Simulation summary

With DFT-PBEsol, we obtain for SbNbO₄ (space group P2₁/c) a unit cell volume of 325.8 Å³ and a number of atoms in the cell of 24. With PET-OMat-S (machine-learned potential), we obtain for fcc Fe (space group Fm-3m) (remark: not the ground state) a unit cell volume of 41.33 Å³, a number of atoms in the cell of 4 and a volume per atom of 10.33 Å³. With r2SCAN+rVV10, we obtain for Cu₂AuBr₄ (space group P4̄2m) a unit cell volume of 180.0 Å³, a number of formula units Z of 1 and a volume per atom of 25.71 Å³. With rigid-ion Morse (force field), we obtain for orthorhombic CaZrO3 (space group Pnma) a unit cell volume of 258.4 Å³ and a number of formula units Z of 4. Calculations on rock salt zinc(II) oxide with DFT-PBEsol yield a unit cell volume (Z = 4) of 77.67 Å³. Calculations on Rb₂AuCuS₂ (space group C2/m) with SOGGA11 yield a unit cell volume of 479.1 Å³ and a number of atoms in the cell of 12. With DFT-HSE06, we obtain for CsRbK2Pd2Te4 (space group C2) a unit cell volume of 709.7 Å³ and a number of atoms in the cell of 20. Calculations on GeSi₄ (space group C2/m) with DFT-PBE yield a unit cell volume of 420.1 Å³, a number of atoms in the cell of 20 and a volume per atom of 21.01 Å³. Calculations on ZrSnS₄ (space group Imma) with PET-OMAD-S (machine-learned potential) yield a unit cell volume (Z = 4) of 550.3 Å³. With r2SCAN+rVV10, we obtain for CdI2-type platinum(IV) oxide a unit cell volume (3 atoms) of 33.96 Å³. Calculations on Mo₂Ru₃Cu₂Rh (space group Amm2) with DFT-PBEsol yield a unit cell volume of 214.0 Å³ and a number of atoms in the cell of 16. Calculations on orthorhombic molybdenum monoboride with r2SCAN+rVV10 yield a unit cell volume of 82.00 Å³ and a number of atoms in the cell of 8. Calculations on CaBiCuS₃ (space group P2₁/m) with DFT-r2SCAN yield a unit cell volume (12 atoms) of 267.6 Å³ and a volume per atom of 22.30 Å³. With DFT-r2SCAN, we obtain for Sr₂Ca₂SnS₅ (space group C2) a unit cell volume (Z = 2) of 509.4 Å³. With PET-OMat-S (machine-learned potential), we obtain for CrPtTe2 (space group P-3m1) a unit cell volume of 87.59 Å³ and a number of formula units Z of 1. With DFT-r2SCAN, we obtain for Co2Zr9S6 (space group P-62m) a unit cell volume (Z = 1) of 365.2 Å³ and a volume per atom of 21.48 Å³. With DFT-PBE, we obtain for ZnHgS₂ (space group P4̄m2) a unit cell volume (4 atoms) of 93.30 Å³. Calculations on TaNbP₂ (space group Cm) with PET-MAD-S 1.6 (machine-learned potential) yield a unit cell volume of 382.7 Å³ and a number of formula units Z of 6. Calculations on Sr₄GeSe₂ (space group I4̄2d) with DFT-r2SCAN yield a unit cell volume (Z = 4) of 873.6 Å³. With r2SCAN+U, we obtain for molybdenum tetrafluoride (space group Fdd2) a unit cell volume (Z = 8) of 566.4 Å³. Calculations on MnFe2Pt (space group R-3m) with HISS (remark: not the ground state) yield a unit cell volume (hexagonal axes, Z = 3) of 176.4 Å³ and a volume per atom of 14.70 Å³. With MACE-MPA-0 (machine-learned potential), we obtain for NbPt₂ (space group Immm) a unit cell volume (6 atoms) of 97.72 Å³ and a volume per atom of 16.29 Å³. With HISS, we obtain for KAu₂P₂ (space group I4/mmm) a unit cell volume (Z = 2) of 195.5 Å³. With DFT-PBEsol, we obtain for TiC (space group P63/mmc) a unit cell volume (Z = 4) of 84.12 Å³ and a volume per atom of 10.51 Å³. With DFT-r2SCAN, we obtain for AlIn₃SnO₈ (space group Cm) a unit cell volume (26 atoms) of 352.5 Å³. Calculations on Li4NbO4 (space group I4/m) with DFT-PBE yield a unit cell volume (Z = 2) of 197.8 Å³. With PET-OMAD-S (machine-learned potential), we obtain for Sr2NbTiO6 (space group P4/mmm) a unit cell volume of 124.2 Å³ and a number of atoms in the cell of 10. Calculations on AgZn₂AlO₄ (space group I4̄2m) with r2SCANh yield a unit cell volume of 192.6 Å³ and a number of formula units Z of 2. Calculations on InGaF₄ (space group C2/c) with r2SCAN+rVV10 yield a unit cell volume (24 atoms) of 442.3 Å³. Calculations on Sc3Bi2Te (space group C2/c) with MACE-MPA-0 (machine-learned potential) yield a unit cell volume (Z = 4) of 642.9 Å³. With DFT-r2SCAN, we obtain for CeCu4Al2 (space group Pnma) a unit cell volume (Z = 4) of 431.5 Å³ and a volume per atom of 15.41 Å³. Calculations on Y3O3ClF2 (space group P-3m1) with r2SCAN+rVV10 yield a unit cell volume (18 atoms) of 273.1 Å³ and a volume per atom of 15.17 Å³.